{"formula": "monoclinic HfO2", "sg": "P21/c", "case": "S on O's site next to interstitial N", "xc": "PBE0", "remark": "S_O–N_i(+8) may not be converged; S_O–N_i can rearrange into a lower defect; the host may rearrange around S_O(+6); S_O(+6) may not be converged; N_i can rearrange into a lower defect; a level of S_O–N_i may be missing", "complex binding energy (energy cost of separating the pair) for (S_O-N_i)[+8] formed from S_O[+6] + N_i[+2] [eV]": -1.82}
{"formula": "amorphous Si2N2O", "case": "Cl replacing O, avg. over sites", "xc": "HSE06", "remark": "this method failed its lab check in oxides; a learned potential made the glass", "U_eff (q = 0) [eV]": -0.47}
{"formula": "Ba3SrZn2W2O12", "sg": "R3m", "xc": "r2SCAN", "Ba-projected ⟨ωph⟩ [cm-1]": 113, "Sr-projected ⟨ωph⟩ [cm-1]": 97, "Zn-projected ⟨ωph⟩ [cm-1]": 163, "W-projected ⟨ωph⟩ [cm-1]": 195, "O-projected ⟨ωph⟩ [cm-1]": 401}
{"formula": "Na3Bi2NpTe6", "sg": "C2/m", "xc": "r2SCAN+rVV10 shifted to the HSE06 gap", "computed optical absorption onset relative to Eg [eV]": 0.23, "photon energy hν at the 10 per micron onset of direct absorption [eV]": 2.70, "α_dir(589 nm) [per μm]": 0.00, "theoretical maximum power conversion efficiency of a 0.5 μm thick solar cell from direct absorption [%]": 12.1}
{"formula": "RbTh2Se6", "sg": "Immm", "xc": "r2SCAN+rVV10", "N_6d(EF) of Th in states/(eV·Th atom)": 0.009, "N_5f(EF) of Th in states/(eV·Th atom)": 0.022, "N_4p(EF) of Se in states/(eV·Se atom)": 0.10}
{"formula": "MgSn3", "sg": "P63/mmc", "xc": "r2SCAN", "bare intraband plasma frequency ħω_p [eV]": 7.90, "minimum unscreened plasma energy over polarizations [eV]": 7.68, "lowest plasmon excitation energy [eV]": 13.22, "plasmonic FOM (−Re ε/Im ε) at 633 nm": 1.4, "solar-weighted absorptance of an optically thick sample [%]": 14, "luminous transmittance of a 10 nm thick film [%]": 11}
{"formula": "Ba4MnCuSi6", "sg": "Fmm2", "xc": "PBEsol", "remark": "not the ground state", "total magnetic moment per atom [μB per atom]": 0.3}
{"formula": "KPrTe4", "sg": "P4/nbm", "xc": "r2SCAN+rVV10", "tellurium 5p band centre (filled states only, valence band top at zero) [eV]": -2.83}
{"formula": "I4/mmm Ba2SnO4(001) on Pm-3m CsPbF3(100)", "xc": "r2SCAN+rVV10 with HSE06 band edges", "valence band offset Ev(Ba2SnO4) − Ev(CsPbF3) [eV]": -1.32}
{"formula": "HfTaWN3", "sg": "P3m1", "xc": "PBEsol", "DOS within ~0.2 eV of EF [states/eV per atom]": 0.388}
{"formula": "CrTi2HfN4", "sg": "R3m", "case": "at p = 4 GPa", "xc": "r2SCAN", "DOS within ~0.2 eV of EF [states/eV per atom]": 0.299, "spin polarization near the Fermi level [%]": -15.96, "largest single-site spin moment (m_max) [μB]": 2.574}
{"formula": "BaPtSi3", "sg": "I4mm", "xc": "optB88-vdW", "volume [Å^3/atom]": 20}